First-principles data

At the r²SCAN level, Ba3CaAl8 (R3m) shows a resistivity times mean free path along worst axis of 18.1 ×10⁻¹⁶ Ω m².